CsRb2K2Br5 in Immm by r2SCAN+rVV10 → unit cell volume 790.2 Å³, number of formula units Z 2
InSnTe2 in P4/mmm by PBEsol → unit cell volume 120.8 Å³, number of atoms in the cell 4
HgZn3STe3 in Amm2 by PBEsol → unit cell volume 434.1 Å³, number of formula units Z 2
C<sub>5</sub>Cl<sub>3</sub>MnO<sub>5</sub>Sn in P2<sub>1</sub>/c by rVV10 → unit cell volume (120 atoms) 2302 Å³
Hf2MnPt9 in P4/mmm by HISS → unit cell volume (12 atoms) 187.2 Å³
PbGeSi<sub>2</sub>O<sub>8</sub> in P3m1 by r2SCAN → unit cell volume (12 atoms) 253.0 Å³
LaEu2SnN in P4/mmm by r2SCAN+rVV10 → unit cell volume (5 atoms) 128.1 Å³
ReMo2PtS8 in P3m1 by PBE+D3(BJ) → unit cell volume (12 atoms) 207.7 Å³